Computed values

When CsGd(NH2)4 (space group Cc) is calculated with DFT-r2SCAN, the n(N 2p) per atom summed over filled states is 4.4, the occupied N 2p band center relative to the valence band maximum is -2.64 eV, the n(H 1s) per atom summed over filled states is 0.4 and the occupied H 1s band center relative to the valence band maximum is -5.57 eV.
We ran DFT-PBEsol on Ca3AlO (space group Pm-3m) (+1% uniaxial strain along [110], other dimensions held) and found that its density of states within about 0.2 eV of the Fermi energy is 0.711 states/eV per atom, its strain energy is 0.722 meV/atom and its uniaxial stress (tension positive) is 1.074 GPa.